Simulation summary

Mg2Ge3O8 (No. 12), hole transport by HSE06+SOC => Seebeck coefficient at 900 K (doping 1e+18 per cm³) 883 μV/K, Seebeck coefficient at 900 K (doping 1e+19 per cm³) 685 μV/K, Seebeck coefficient at 900 K (doping 1e+20 per cm³) 487 μV/K, Seebeck coefficient at 900 K (doping 1e+21 per cm³) 288 μV/K